Calculated properties

compound  symmetry  case  functional  mass density [g cm⁻³]  cohesion energy [eV atom⁻¹]  electronic density of states at the Fermi level N(E<sub>F</sub>) [per eV per atom]
monoclinic Ir<sub>2</sub>B<sub>3</sub>  Cm  non-spin-polarized  DFT (r2SCAN)  13.49  6.69  0.213